Calculated properties

ScPt₂In (No. 194) was studied in DFT-r2SCAN, where its unit cell volume (8 atoms) equals 148.9 Å³ and its volume per atom equals 18.61 Å³.
Within DFT-r2SCAN, thallium tetracyanoborate (TlBC₄N₄) (No. 119) is found to have a unit-cell volume of 382.2 Å³ and a number of atoms in the cell of 20.